Calculations on In4P3Bi in #215 with PBEsol+D3 yield a lowest optical phonon at the zone centre (negative if imaginary) of 40.15 cm⁻¹.
With HSE06, we obtain for PdIrGe4 in #123 (with the lattice vectors of IrNiGe4) a lowest optical phonon at the zone centre (negative if imaginary) of 93.59 cm⁻¹.